[PBEsol] CaCuMnGe2 (I-4m2): transverse speed of sound in a polycrystal = 2.799 km/s, elastic Debye temperature = 359.0 K
[r2SCAN] L12 Fe3Ge, Re dopant on a Fe site (Re_Fe), on 1 of 24 sublattice sites: lattice constant a = 3.673 Å, mean distance from the doped site to its 12 nearest neighbours = 2.627 Å, change in volume per atom = 0.501 %
[HSE06] orthorhombic SrSbO2Br (Cmcm): computed least direct gap = 4.09 eV, computed band gap with spin-orbit coupling = 3.92 eV, computed least direct gap with spin-orbit coupling = 4.07 eV
[r2SCAN] monoclinic NaCr5Se8 (C2/m): elastic constant (C46) = 7.9 GPa
[HSE06] orthorhombic Cs3Cu2Br5 (Pnma): computed least direct gap = 3.89 eV, computed band gap with spin-orbit coupling = 3.87 eV
[HSE06] orthorhombic V5Au (Cmmm), neutral missing Au atom (Va_Au), in the gold-rich limit, using a cell of 24 atoms (remark: doubtful: it includes the strain energy of another functional's geometry): formation energy = 2.65 eV
[r2SCAN+U] CeH2CP2O6 (C2/m): highest polar longitudinal frequency = 3081 cm-1
[r2SCAN] orthorhombic Hf2O (Pnnm): mean interband ε2 from 800 to 2500 nm = 23
[r2SCAN] GaGeO3 (P-31m): strongest infrared line = 639 cm-1, strongest infrared line's intensity = 1232 km/mol, total infrared intensity = 3574 km/mol, highest polar longitudinal frequency = 785 cm-1
[r2SCAN] SrFe2AsP (I4mm): states at the Fermi level = 0.10 per eV per atom
[r2SCAN] orthorhombic NaBaAlS3 (Pnma): electron mass (along b) = 0.46 m_e, electron mass (along c) = 0.68 m_e, electron mass (along a) = 1.1 m_e
[r2SCAN] Co2In9 (P21/c): net magnetic moment = 0.00 μB per atom
[r2SCAN] tetragonal Sr2MgPd4Ga3 (P-4m2): field gradient Vzz (Sr) = 1.29 ×10²¹ V/m², field gradient's asymmetry (Sr) = 0.93, quadrupole coupling size (Sr) = 9.49 MHz, highest NQR line (Sr) = 1.46 MHz, field gradient Vzz (Mg) = 0.79 ×10²¹ V/m², field gradient's asymmetry (Mg) = 0.00
[r2SCAN] ScRh5Zn4 (P4/mmm): states at the Fermi level per eV per atom of its element (Sc 3d) = 0.19, states at the Fermi level per eV per atom of its element (Rh 4d) = 0.56, states at the Fermi level per eV per atom of its element (Zn 3d) = 0.018
[r2SCAN] Zr3RuS6 (R-3): resistivity times mean free path along worst axis = 43.2 ×10⁻¹⁶ Ω m²
[HSE06] Zr2Ti2GeSi (P4mm), +2% biaxial strain in the (001) plane: lowest optical phonon at the zone centre (negative if imaginary) = 126.6 cm⁻¹
[r2SCAN] V12GaSn3 (Pmmm): mean Bader charge (V) = 0.41 e, mean Bader charge (Ga) = -1.13 e, mean Bader charge (Sn) = -1.27 e
[r2SCAN with HSE06 band edges] orthorhombic Si2(CN2)N2 (Aea2), Co dopant on a Si site (Co_Si), μi fixed by the host's decomposition phases (remark: further charges may be stable): formation energy with Fermi level at valence band top (charge +1) = 2.24 eV, formation energy with Fermi level at valence band top (charge 0) = 2.78 eV, formation energy with Fermi level at valence band top (charge -1) = 4.35 eV, formation energy with Fermi level at valence band top (charge -2) = 7.57 eV, formation energy with Fermi level at valence band top (charge -3) = 13.74 eV
[r2SCAN] rhombohedral Al4Si13 (R3m), spin-paired calculation: volume = 20.6 Å³ per atom
[r2SCAN] BiGa2Al(BO3)4 (C2): volume = 9.6 Å³ per atom
[r2SCAN] tetragonal SrPtCuSb2 (P4/nmm): field gradient Vzz (Sr) = 2.73 ×10²¹ V/m², field gradient's asymmetry (Sr) = 0.00, quadrupole coupling size (Sr) = 20.1 MHz, highest NQR line (Sr) = 3.35 MHz, field gradient Vzz (Cu) = -0.84 ×10²¹ V/m², field gradient's asymmetry (Cu) = 0.00
[rMS-RPBEl] trigonal In2Al4N3As3 (P3m1), shear strain of +4.5% between the [0001] and [1-100] directions: density of states within about 0.4 eV of the Fermi level = 0.082 states/eV per atom
[r2SCAN + spin-orbit coupling] rhombohedral ordered BaSe0.75S0.25 (R-3m), electrons as charge carriers: Seebeck coefficient at 900 K (doping 1e+18 per cm³) = -638 μV/K, Seebeck coefficient at 900 K (doping 1e+19 per cm³) = -440 μV/K, Seebeck coefficient at 900 K (doping 1e+20 per cm³) = -246 μV/K, Seebeck coefficient at 900 K (doping 1e+21 per cm³) = -83 μV/K
[r2SCAN + spin-orbit coupling] rhombohedral AgTaF6 (R-3), electrons as charge carriers (remark: The electrons are so heavy that they may hop rather than move in bands, which the calculation assumes): Seebeck coefficient at 300 K (doping 1e+18 per cm³) = -761 μV/K, Seebeck coefficient at 300 K (doping 1e+19 per cm³) = -563 μV/K, Seebeck coefficient at 300 K (doping 1e+20 per cm³) = -365 μV/K, Seebeck coefficient at 300 K (doping 1e+21 per cm³) = -174 μV/K
[r2SCAN] cubic Nb3Te (Pm-3n), (2 1 1) slab: work function = 3.72 eV
[r2SCAN+rVV10] trigonal ordered RbGdTe0.5S1.5 (P3m1): volume = 29.7 Å³ per atom
[r2SCAN] monoclinic Ag2CoCr2S6 (C2/m), evaluated at temperature T = 600 K (remark: metallic, and in good metals electrons carry most of the heat; the lattice part leaves out scattering by electrons, so may be too high): lattice thermal conductivity within one 100 nm grain (a) = 2.6 W/(m K), lattice thermal conductivity within one 100 nm grain (b) = 2.6 W/(m K), lattice thermal conductivity within one 100 nm grain (c) = 2.3 W/(m K)
[HSE06] tetragonal NaLaAlMoO6 (P4/nmm): computed band gap = 1.59 eV
[r2SCAN] hexagonal YMn6Ga2Sn4 (P6/mmm): reflectance (450 nm) = 48 %, reflectance (550 nm) = 56 %, reflectance (633 nm) = 58 %, reflectance (650 nm) = 59 %
[r2SCAN] B2 ScCo: density = 5.58 g/cm³, energy above competing phases = -78 meV/atom, cohesive energy = 4.67 eV/atom, states at Fermi level = 0.29 per eV per atom
[r2SCAN] YCu2InO4 (P-3m1): rms displacement at 298 K (O, c) = 0.075 Å, rms displacement at 298 K (O, perpendicular to c) = 0.088 Å
[r2SCAN+rVV10] monoclinic KSrTiTaO6 (Cm): density = 6.05 g/cm³, energy above competing phases = 13 meV/atom, cohesive energy = 6.54 eV/atom